Simulation summary

Crystal & Space group & Functional & S$_{vib}$ at 50 K [J/(mol K)] & S$_{vib}$ at 100 K [J/(mol K)] & S$_{vib}$ at 200 K [J/(mol K)] & S$_{vib}$ at 298 K [J/(mol K)] & S$_{vib}$ at 600 K [J/(mol K)] & S$_{vib}$ at 1000 K [J/(mol K)] \\
\hline
Cs2Li2ThTe4 & C2/m & r2SCAN+rVV10 & 86.4 & 186.3 & 316.8 & 400.5 & 553.5 & 666.9 \\
rhombohedral Bi2 S2 Te1 & R3m, rhombohedral & r2SCAN+rVV10 & 40.5 & 94.0 & 168.0 & 215.5 & 301.0 & 364.5 \\
monoclinic Fe3 Li2 O8 Sn1 & Cc, monoclinic & r2SCAN+U & 8 & 42 & 137 & 231 & 440 & 609 \\
beta-Fe$_2$Mo$_3$O$_{12}$ & - & r2SCAN+U & 36 & 107 & 252 & 366 & 612 & 816 \\